compound; space group; theory; remark; result
HfZr3N; Pm-3m; DFT (r2SCAN); metallic, and in good metals electrons carry most of the heat; "Wiedemann–Franz electronic thermal conductivity at 300 K 24 W m⁻¹ K⁻¹; B/G 1.84; longitudinal sound velocity vL 5.45 km/s; transverse wave speed cT 3.06 km/s; mean sound velocity vm 3.41 km/s; θ_Debye 381 K; glass limit of κ_lat 0.91 W m⁻¹ K⁻¹"
Mo₄ZnSiC₂; P6̄m2; PET-MAD-S 1.6 (machine-learned potential); -; min. optical phonon freq. at Γ (imag. as negative) 84.35 cm⁻¹
CsPtH₂; Cmcm; PET-MAD-S 1.6 (machine-learned potential); without LO-TO splitting; highest optical phonon frequency at Γ 1558 cm⁻¹
YMnIr; Imma; DFT (r2SCAN); -; V/N 17.9 Å^3/atom